{"compound": "HfTa₅", "space_group": "Cmmm, orthorhombic", "method": "r²SCAN", "resistivity–mean free path product along the worst axis [×10⁻¹⁶ Ω m²]": 8.42}